Calculated properties

Q: What does r2SCAN give for Zn2SnSiAs4 [I-4]?
A: The n (E ⊥ c) is 3.474 and the refractive index for light polarized along the c axis is 3.483.